DFT results

[r2SCAN meta-GGA] monoclinic SrMg₃Ge₈O₂₀ [Pm, monoclinic]: avg. NN distance at the Sr site (8 neighbors) = 2.495 Å
[PET-OMat-S (machine-learned potential)] Y2ZnAlC [P4/mmm]: formation enthalpy = -0.4 eV atom⁻¹
[HSE06 + spin-orbit coupling] tetragonal LiGeBO₄ [I4̄, tetragonal], CB electrons: Seebeck coefficient (1e+18 cm⁻³ doping, 300 K) = -422 uV/K, Seebeck coefficient (1e+19 cm⁻³ doping, 300 K) = -230 uV/K, Seebeck coefficient (1e+20 cm⁻³ doping, 300 K) = -78 uV/K
[r2SCAN meta-GGA] Ti₃₂Zr₂₆W₂₄B₁₈ metallic glass (remark: a learned potential made the glass; this method failed its lab check): total thermal conductivity (T = 100 K) = 1.75 W m⁻¹ K⁻¹, total thermal conductivity (T = 150 K) = 2.49 W m⁻¹ K⁻¹, total thermal conductivity (T = 200 K) = 3.22 W m⁻¹ K⁻¹, total thermal conductivity (T = 250 K) = 3.93 W m⁻¹ K⁻¹, total thermal conductivity (T = 400 K) = 6.09 W m⁻¹ K⁻¹, total thermal conductivity (T = 500 K) = 7.56 W m⁻¹ K⁻¹
[r2SCAN meta-GGA] tetragonal CaLa₂Pd₉ [P4/mmm, tetragonal]: bulk resistivity times mean free path along the axis where the product is largest = 21.6 ×10⁻¹⁶ Ω m²
[r²SCAN+rVV10 shifted to the HSE06 gap] trigonal NaInGa₂Br₈ [P3̄, trigonal]: ordinary index no at 589 nm (E ⊥ c) = 1.96, n (E ∥ c, λ = 589 nm) = 1.94
[r2SCAN meta-GGA] B2 CaPd, (1 1 0) facet: work function = 3.1 eV
[r²SCAN+rVV10] monoclinic C₄H₄CdN₄O₆ [P2₁/c, monoclinic]: K0 = 24 GPa
[r2SCAN meta-GGA] trigonal Hg₂Zn₄SeTe₅ [P3m1, trigonal] (remark: doubtful: the gap is so narrow that the bands may be inverted): conduction-band effective mass = 0.06 mₑ
[r2SCAN meta-GGA] orthorhombic YRhPt₄ [Cmmm, orthorhombic]: shear modulus of elasticity = 85.4 GPa, Young's modulus of elasticity = 225 GPa, Poisson ratio (ν) = 0.32, density = 15.2 g/cm3, bulk modulus (K) = 206 GPa, universal anisotropy = 0.19
[r²SCAN shifted to the HSE06 gap] monoclinic TlPaSiO₅ [C2/c, monoclinic]: n (λ = 589 nm, E at 6° to a) = 1.97, refractive index at 589 nm for light polarized along b = 2.00, n (λ = 589 nm, E nearly ⊥ ab) = 2.02
[r²SCAN+rVV10] monoclinic K₃Ac₂BiS₆ [C2/m, monoclinic]: me* (DOS) = 1.9 mₑ, conduction-band effective DOS at 300 K = 6.4e+19 cm⁻³, energy separation to the next conduction band = 0.17 eV, effective hole mass = 4.2 mₑ, valence-band density-of-states effective mass = 11 mₑ, Nv at 300 K = 9.6e+20 cm⁻³
[r²SCAN + spin-orbit coupling] monoclinic SnW₂O₈ [P2/c, monoclinic], free holes (remark: The holes are so heavy that they may hop rather than move in bands, which the calculation assumes): Seebeck coefficient (1e+18 cm⁻³ doping, 900 K) = 875 uV/K, Seebeck coefficient (1e+19 cm⁻³ doping, 900 K) = 676 uV/K, Seebeck coefficient (1e+20 cm⁻³ doping, 900 K) = 478 uV/K, Seebeck coefficient (1e+21 cm⁻³ doping, 900 K) = 279 uV/K
[Boltzmann equation in the hybrid HSE06, with Lu's mass set to 90] Lu2S3 [R-3c], temperature: 300, mass of: Lu, mass: 90.0: relative coherence contribution to the lattice thermal conductivity at 300 K (BTE, HSE06, mass of one element modified) = 2.65 %, HSE06-BTE ratio of four-phonon to total scattering for heat-conducting modes at T = 300 K, with the mass of one atomic species altered = 5.3 %, 50% heat accumulation mean free path Λ50 at 300 K from the Boltzmann transport equation (HSE06, mass substitution on one element) = 66.8 nm, HSE06 phonon BTE thermal conductivity in the a direction at 300 K with a modified mass for one atomic species = 6.33 W m⁻¹ K⁻¹, BTE-calculated LTC along the b axis at 300 K using the HSE06 hybrid functional with one element assigned a different mass = 6.33 W m⁻¹ K⁻¹, lattice thermal conductivity along the c axis at 300 K (BTE, HSE06) with the atomic mass of one element altered = 7.85 W m⁻¹ K⁻¹
[HSE06 hybrid DFT] bixbyite indium sesquioxide, indium-site hafnium: total magnetisation (charge state +1) = 0 μ_B
[PBEsol+DMFT] rhombohedral CrVF₆ [R3̄, rhombohedral]: max. long-lived d moment (PM state) = 2.942 μ_B, largest instantaneous d-shell magnetic moment = 3.017 μ_B
[r2SCAN meta-GGA] RbCsMgBrCl3 [I4mm], +3% biaxial strain in the (001) plane, other dimensions held: lowest Γ-point phonon frequency excluding acoustic modes (imaginary reported as negative) = 45.99 1/cm
[r2SCAN meta-GGA] Ni2Ga2Al [P-3m1]: vF (rms) = 8.01 10⁵ m/s, plasma frequency along the a axis = 5.81 eV, ωp (E ∥ b) = 5.81 eV, plasma frequency along the c axis = 4.96 eV
[r2SCAN meta-GGA] monoclinic Y₅Ge₂O₁₂ [C2/m, monoclinic]: 4d orbital population per Y atom (occupied states) = 1.1, EF-referenced center of mass of the occupied Y 4d partial DOS = -2.07 eV, 4s orbital population per Ge atom (occupied states) = 0.6, EF-referenced center of mass of the occupied Ge 4s partial DOS = -7.00 eV, 4p orbital population per Ge atom (occupied states) = 0.9, EF-referenced center of mass of the occupied Ge 4p partial DOS = -4.12 eV
[r²SCAN+rVV10] orthorhombic Y₂MoTe₃O₁₂ [Pnma, orthorhombic]: zz component of the Y electric-field-gradient tensor in its principal axis system = 5.43 ×10²¹ V/m², ηQ(Y) = 0.15, zz component of the Mo electric-field-gradient tensor in its principal axis system = -7.36 ×10²¹ V/m², ηQ(Mo) = 0.73, magnitude of the Mo quadrupole coupling constant = 3.92 MHz, highest nuclear quadrupole resonance frequency of molybdenum = 1.08 MHz
[r2SCAN meta-GGA] tetragonal NbAu₄Zn [P4/mmm, tetragonal]: minimum Au–Zn interatomic distance = 2.71 Å, minimum Nb–Au interatomic distance = 2.86 Å
[r²SCAN+rVV10 with HSE06 band edges] stannite Cu₂HgSiTe₄, copper-site magnesium, in the growth limit that most favours this defect: defect formation energy ΔHD,q (q = +1, EF = EV) = 0.22 eV, defect formation energy ΔHD,q (q = 0, EF = EV) = 1.06 eV
[HSE06 hybrid DFT] cubic Ca₄Co [Pm3̄m, cubic]: lowest Γ-point phonon frequency excluding acoustic modes (imaginary reported as negative) = 77.01 1/cm
[r2SCAN meta-GGA] orthorhombic Ti₃V₂Co₃ [Immm, orthorhombic]: magnetization M = 0.3 μ_B/atom